DFT results

formula & space group & system & method & remark & result \\
\hline
LaAuSb2 & P4/nmm & Y substituting for La, 25% Y & RPBE & - & average DOS within approximately ±0.4 eV of the Fermi level 0.284 states/eV per atom \\
CsCl-type rhodium aluminide & - & - & RPBE & doubtful & average DOS within approximately ±0.4 eV of the Fermi level 0.311 states/eV per atom \\
MgZn2-type ScOs$_2$ & - & Hf-for-Sc substitution, 1 out of 12 & WC & - & average DOS within approximately ±0.4 eV of the Fermi level 0.908 states/eV per atom \\
HfFeSi & Pnma & - & PBE & - & average DOS within approximately ±0.4 eV of the Fermi level 0.525 states/eV per atom \\
CuGaS$_2$ (copper gallium sulfide) & Pmn2$_1$ & - & PBE & - & average DOS within approximately ±0.4 eV of the Fermi level 0.069 states/eV per atom \\
Sn$_2$Si$_4$C$_5$Ge & Pm & +2.4% strain applied along the [100] axis & vdW-DF-cx & - & average DOS within approximately ±0.4 eV of the Fermi level 0.097 states/eV per atom \\
TaV$_2$B$_6$ & R$\bar{3}$m & - & rev-vdW-DF2 & - & average DOS within approximately ±0.4 eV of the Fermi level 0.431 states/eV per atom \\
fcc copper & - & - & PW91 & - & average DOS within approximately ±0.4 eV of the Fermi level 0.326 states/eV per atom \\
TiNbO$_4$ & Pca2$_1$ & under biaxial strain of -3.6% in the (100) plane & PBE & - & average DOS within approximately ±0.4 eV of the Fermi level 0.503 states/eV per atom; spin polarization around the Fermi energy 35.74 %; maximum local spin moment 0.377 μ_B; E$_{strained}$ − E$_{unstrained}$ 21.90 meV atom⁻¹; half-trace of the in-plane stress tensor (compression negative) -8.112 GPa \\
Hf3ZrNb2C3N3 & Pm & - & PBE & - & average DOS within approximately ±0.4 eV of the Fermi level 0.253 states/eV per atom; energy relative to the composition-weighted average of Hf$_4$Nb$_2$C$_3$N$_3$ and Zr$_4$Nb$_2$C$_3$N$_3$ in their Pm forms 0.761 meV atom⁻¹ \\
CuIr & P4/mmm & - & PBEsol & - & average DOS within approximately ±0.4 eV of the Fermi level 1.343 states/eV per atom; G$_{VRH}$ 82.95 GPa; Hill-averaged Young's modulus 224.9 GPa; highest phonon frequency at q = 0 for the cell used in the calculation 254.3 cm-1; ΔH$_{mix}$ from the Fm$\bar{3}$m end members Ir and Cu 283.3 meV atom⁻¹; Poisson's ratio (Hill) 0.356 \\
Ti3AlC2 & P63/mmc & - & PBEsol & - & average DOS within approximately ±0.4 eV of the Fermi level 0.315 states/eV per atom \\
Sn$_4$NbS$_2$Se$_8$ & P$\bar{3}$m1 & pressure: 6 GPa & rev-vdW-DF2 & - & average DOS within approximately ±0.4 eV of the Fermi level 0.208 states/eV per atom \\
rock salt titanium carbide & - & - & optB88-vdW & - & average DOS within approximately ±0.4 eV of the Fermi level 0.165 states/eV per atom; polarization-averaged intraband plasma energy 3.496 eV; bulk resistivity × MFP, directional mean 24.34 10⁻¹⁶ Ω m² \\
TiCuAl$_4$ & Cmmm & neutral Al vacancy (site 3 of 5), supercell of 24 atoms & PBEsol & - & average DOS within approximately ±0.4 eV of the Fermi level 0.437 states/eV per atom \\
fcc gold & - & - & PBE & - & average DOS within approximately ±0.4 eV of the Fermi level 0.301 states/eV per atom \\